Computed values

ScIn2P2As [P-6m2] | LDA | unit cell volume: 158.9 Å³ | number of formula units Z: 1
KRbH2F4 [I422] | HSE06 | unit cell volume: 240.2 Å³ | number of formula units Z: 2 | volume per atom: 15.01 Å³
TiGe [P213] | r²SCAN | unit cell volume (8 atoms): 130.4 Å³
YBi7Ge8Te20 [P3m1] | r²SCAN+D4 | unit cell volume: 1146 Å³ | number of atoms in the cell: 36 | volume per atom: 31.83 Å³
ZrMnRh2 [P4/mmm] | PET-OMat-S (machine-learned potential) | unit cell volume: 63.77 Å³ | number of atoms in the cell: 4
PbSn4S5 [I4/mmm] | PBE | unit cell volume (20 atoms): 513.7 Å³ | volume per atom: 25.68 Å³
Ta5Ge3 [I4/mcm] | r²SCAN+D4 | unit cell volume: 525.8 Å³ | number of atoms in the cell: 32
HfRhIn5 [P4/mmm] | r²SCAN | unit cell volume (7 atoms): 150.8 Å³ | volume per atom: 21.54 Å³
Ni5Pt3 [R-3m] | r²SCAN | unit cell volume (hexagonal axes, 96 atoms): 1212 Å³
NaAgO [I4/mmm] | PBEsol | unit cell volume (24 atoms): 406.4 Å³
Y2ZnGe3 [P-6m2] | PBEsol | unit cell volume: 119.5 Å³ | number of atoms in the cell: 6
InAlN2 [P3m1] | PET-OMAD-S (machine-learned potential) | unit cell volume (4 atoms): 51.67 Å³